r²SCAN+rVV10 predicts that CuCsSCl$_5$ (C2/c) has a density of 3.11 g/cm³, an energy above competing phases of 68 meV/atom and a cohesive energy of 2.80 eV/atom.
r²SCAN gives Li$_4$NaF$_5$ (R$\bar{3}$m) a density of 2.77 g/cm³, an energy above competing phases of 28 meV/atom and a cohesive energy of 4.28 eV/atom.
PBE+D3 gives calcium fluoride (Fm$\bar{3}$m) ((111) in-plane biaxial strain of +1%) a mean electron effective mass of 0.55 electron masses.
PET-OMAD-S (machine-learned potential) gives Lu$_2$YNa$_3$S$_6$ (C2/m) a shear modulus (Hill average) of 24.74 GPa, a Young's modulus (Hill average) of 62.32 GPa, a highest zone-centre vibration of the computed cell of 262.4 cm⁻¹, an energy of mixing from NaYS2 and NaLuS2 in the R-3m structure of 5.628 meV/atom, a Poisson's ratio (Hill average) of 0.260 and a longitudinal speed of sound in a polycrystal of 4.113 km/s.